Simulation summary

compound; space group; case; functional; remark; result
BaB2PbO6; #148; -; MACE-MPA-0 (machine-learned potential); -; lowest optical phonon at the zone centre (negative if imaginary) 67.46 cm⁻¹
nadorite (PbSbO2Cl); -; at 300 K; r2SCAN; -; "median speed (heat carriers along the worst direction) 1.2 km/s; median lifetime (heat carriers along the worst direction) 11 ps"
CdLuF5; #15; -; PBE0, of the electrons alone, at long wavelengths; -; "birefringence 0.028; refractive index 1.445"
AgB; #164; -; LDA; doubtful: it includes the strain energy of another functional's geometry; formation energy 0.5 eV per atom